* Zr8O3N2 (space group C2/m): r2SCAN electrical resistivity of a square nanowire 8 nm wide at 300 K (r2SCAN, with any SOC correction) 117.1 uOhm cm, Drude relaxation time at 300 K (r2SCAN, with any spin-orbit correction) 14.0 fs, phonon contribution to the resistivity at 77 K from Ziman's formula with the r2SCAN functional and any spin-orbit coupling (SOC) correction 13.22 uOhm cm, ħω_p (r2SCAN, incl. any SOC correction) 1.74 eV, temperature coefficient of the phonon-limited resistivity at 300 K (r2SCAN, with any spin-orbit correction) 0.395 % per K, resistivity anisotropy ρ_max/ρ_min (r2SCAN, with any spin-orbit correction) 1.85
* Sc3GaN (space group Pm-3m), spin-orbit: if heavy: r2SCAN electrical resistivity of a square nanowire 8 nm wide at 300 K (r2SCAN, with any SOC correction) 49.4 uOhm cm
* YB4 (space group P4/mbm): r2SCAN electrical resistivity of a square nanowire 8 nm wide at 300 K (r2SCAN, with any SOC correction) 33.2 uOhm cm, Drude relaxation time at 300 K (r2SCAN, with any spin-orbit correction) 24.0 fs, phonon contribution to the resistivity at 77 K from Ziman's formula with the r2SCAN functional and any spin-orbit coupling (SOC) correction 1.56 uOhm cm, ħω_p (r2SCAN, incl. any SOC correction) 3.36 eV, temperature coefficient of the phonon-limited resistivity at 300 K (r2SCAN, with any spin-orbit correction) 0.482 % per K, maximum-to-minimum directional resistivity ratio 1.91